[r2SCAN+SOC] HfZrCN [P3m1], neutral vacancy on the C sublattice (site 2 of 3), 36-atom cell, from the pure elements (remark: doubtful: it includes the strain energy of another functional's geometry): E_form = 2.14 eV
[SevenNet-0 (machine-learned potential)] Hf2TiVN [P4/mmm]: lowest ω_opt(Γ) (< 0 if imaginary) = 76.79 1/cm
[mTASK] NaGdSe₂ [R3̄m], -2.4% biaxial strain in the (0001) plane: calculated bandgap energy = 2.52 eV
[r2SCAN with HSE06 band edges] Cr/HfSiO₄ gate stack (remark: a learned potential made the glass; doubtful): Schottky barrier height for holes = 4.616 eV
[r2SCAN+SOC] In₃GeO₆ [Cmc2₁] (remark: The undoped crystal's own electrons and holes change the coefficient by 10 μV/K or more up to 10²¹ per cm³ at 300 K, up to 10²¹ at 600 K and up to 10²¹ at 900 K, and the second set's often at heavier doping and lower temperature too. Those values, of which some even have their sign reversed, hang on the overlap, and on giving electrons and holes the same relaxation time. r2SCAN can close a real gap. HSE06 gives these bands no gap): S (undoped, τ ∝ 1/DOS, 300 K) = 5 μV K⁻¹, S (undoped, τ ∝ 1/DOS, 600 K) = 10 μV K⁻¹, S (undoped, τ ∝ 1/DOS, 900 K) = 16 μV K⁻¹
[r2SCAN meta-GGA] Pd4Au3Sb2 [C2/m]: partial DOS of Pd 4d states at E_F per eV and Pd atom = 0.22, partial DOS of Au 5d states at E_F per eV and Au atom = 0.091, partial DOS of Sb 5s states at E_F per eV and Sb atom = 0.065, partial DOS of Sb 5p states at E_F per eV and Sb atom = 0.38
[r2SCAN meta-GGA] MgBe2N2 [P-3m1]: Be quadrupolar coupling magnitude = 0.173 MHz, maximum beryllium nuclear quadrupole resonance (NQR) frequency = 0.087 MHz, EFG tensor eigenvalue V_zz for N = 0.61 ×10²¹ V/m², (V_xx − V_yy)/V_zz at the N site = 0.00, N quadrupolar coupling magnitude = 0.300 MHz, maximum nitrogen nuclear quadrupole resonance (NQR) frequency = 0.225 MHz
[DFT (PBEsol)] HgGeTe [C2/m]: average volume per atom = 28.7 Å³/atom
[r2SCAN meta-GGA] Mg₂RhGe₂ [C2/m]: C44 = 23.8 GPa, C55 = 56.4 GPa, C66 = 30.3 GPa, C15 = 5.5 GPa, C25 = 13.5 GPa, C35 = 3.5 GPa
[r2SCAN+U and HSE06] Sr₂YNi₂AlO₇ [Ima2] (remark: signs depend on the cell's orientation): d15 coefficient = 0.6 pC/N, d24 coefficient = -1.0 pC/N, d31 coefficient = 2.8 pC/N, d32 coefficient = -0.9 pC/N, d33 coefficient = -2.3 pC/N
[Ziman's formula (on r2SCAN's electron-phonon coupling, with PBEsol's spin-orbit correction)] hafnium nitride (HfN) [P6₃/mmc], spin-orbit: if heavy: (1/ρ)(dρ/dT) of the phonon-limited resistivity at 300 K in r2SCAN with any SOC correction = 0.437 % per K
[HSE12s] MoW₂N₃ [R32]: lowest ω_opt(Γ) (< 0 if imaginary) = 82.62 1/cm